DFT results

Cs3LaF6 (space group P-31c) was studied in r²SCAN, where its total magnetic moment equals 0.00 μB per formula unit.

Tl4ZnTe3 (space group Iba2) was studied in r2SCAN+rVV10, where its total magnetic moment equals 0.00 μB per formula unit.

PbFe12O19 (space group P6_3/mmc) was studied in revPBE, where its total magnetic moment equals 20.00 μB per formula unit.

V3O4 (space group I4/mmm) was studied in GGA-PBEsol (remark: doubtful; other calculations of this phase find no net moment), where its total magnetic moment equals 0.93 μB per formula unit.

Within rev-vdW-DF2, VSn2TaTe2Se6 (space group Pm) is found to have a total magnetic moment of 0.45 μB per formula unit.

Within r²SCAN, Ra2ZrSi2O8 (space group C2/m) is found to have a total magnetic moment of 0.00 μB per formula unit.

Ti8Co2CuC8 (space group I4/mmm) was studied in r²SCAN, where its total magnetic moment equals 0.00 μB per formula unit.

Within r²SCAN, BeZnSn2Sb4 (space group I-42m) is found to have a total magnetic moment of 0.00 μB per formula unit.

Within r2SCAN0, SrY2F8 (space group C2/m) is found to have a total magnetic moment of 0.00 μB per formula unit.

BaFe2P2O8 (space group P-1) was studied in LDA+U (remark: other calculations of this phase find no net moment), where its total magnetic moment equals 8.00 μB per formula unit.

Within GGA-PBE, LaRe2 (space group Fd-3m) is found to have a total magnetic moment of 0.00 μB per formula unit.

Within r2SCANh, BN (space group F-43m) is found to have a total magnetic moment of 0.00 μB per formula unit.

LiCoAlF6 (space group P4_2nm) was studied in r2SCAN+U (remark: the magnetic order is undecided), where its total magnetic moment equals 3.00 μB per formula unit.

Ga9Pb2Bi9 (space group R3m) was studied in r²SCAN, where its total magnetic moment equals 0.00 μB per formula unit.

Within LDA, KRh2P2 (space group I4/mmm) is found to have a total magnetic moment of 0.00 μB per formula unit.

Within r2SCAN+rVV10, BaPbGe (space group P2/m) is found to have a total magnetic moment of 0.00 μB per formula unit.